Calculated properties

| Formula | Space group | Functional | Result |
|---|---|---|---|
| Ba₈LaYSe₁₀ | P4 | DFT (r2SCAN) | enthalpy of formation -2.30 eV per atom |
| TaMoCo₃Al₃ | Pmm2 | SevenNet-0 (machine-learned potential) | frequency of the lowest Γ-point optical mode (negative values denote imaginary frequencies) -28.33 cm^-1 |
| MoOF₃ (molybdenum oxide trifluoride) | Cm | r2SCAN+U+rVV10 | TN 58 K; mean-field ordering temperature 117 K; Curie–Weiss temperature -114 K; energy width of the spin-wave spectrum 31 meV; maximum magnon velocity 22 km/s; slowest magnon speed 1.9 km/s |
| BaMoN₃ | C2/m | hybrid DFT (HSE06) | calculated energy band gap 1.24 eV |